| crystal | symmetry | theory | result | observed |
|---|---|---|---|---|
| C10H13IO5S | P-1 | r²SCAN+rVV10 | convex hull distance ΔE_hull 353 meV atom⁻¹; energy of cohesion 4.43 eV atom⁻¹; density 1.99 g/cm³; SOC-corrected formation energy -0.219 eV atom⁻¹ | - |
| Na4Sc3NpS8 | R-3m | DFT (r2SCAN) | convex hull distance ΔE_hull 20 meV atom⁻¹; energy of cohesion 4.75 eV atom⁻¹; density 3.54 g/cm³; SOC-corrected formation energy -1.951 eV atom⁻¹ | - |
| RaNi2S4 | P2_1/m | DFT (r2SCAN) | convex hull distance ΔE_hull 24 meV atom⁻¹; energy of cohesion 4.18 eV atom⁻¹; density 5.30 g/cm³; SOC-corrected formation energy -0.958 eV atom⁻¹ | - |
| RbNa2GaP2 | Ibam | r²SCAN+rVV10 | convex hull distance ΔE_hull 80 meV atom⁻¹; energy of cohesion 2.69 eV atom⁻¹; density 2.84 g/cm³ | - |
| CuMg(SO4)2 | P2_1/c | r²SCAN+U | convex hull distance ΔE_hull 0.0 meV atom⁻¹; density 3.36 g/cm³ | - |
| Ca2GeS4 | Pnma | r²SCAN+rVV10 | convex hull distance ΔE_hull 0.0 meV atom⁻¹; energy of cohesion 4.58 eV atom⁻¹; density 2.66 g/cm³ | density 2.58 g/cm³ (orthorhombic) |
| Sr3W2O9 | R-3c | DFT (r2SCAN) | convex hull distance ΔE_hull 70 meV atom⁻¹; energy of cohesion 6.21 eV atom⁻¹; density 6.89 g/cm³; SOC-corrected formation energy -2.858 eV atom⁻¹ | - |
| CoPuO4(OH)2 | P-1 | r²SCAN+U | convex hull distance ΔE_hull 110 meV atom⁻¹; density 6.35 g/cm³; SOC-corrected formation energy -1.688 eV atom⁻¹ | - |
| Cs3Rh2H9 | P6_3/mmc | DFT (r2SCAN) | convex hull distance ΔE_hull 0.0 meV atom⁻¹; energy of cohesion 2.78 eV atom⁻¹; density 3.88 g/cm³ | - |
| Co2Fe3W(PO4)6 | R3 | r²SCAN+U | convex hull distance ΔE_hull 25 meV atom⁻¹; density 3.93 g/cm³ | - |
| TlMoCl6 | R-3m | r²SCAN+U+rVV10 | convex hull distance ΔE_hull 113 meV atom⁻¹; density 4.06 g/cm³; SOC-corrected formation energy -0.956 eV atom⁻¹ | - |
| GeF3 | Fm-3m | DFT (r2SCAN) | convex hull distance ΔE_hull 34 meV atom⁻¹; energy of cohesion 4.03 eV atom⁻¹; density 3.30 g/cm³ | - |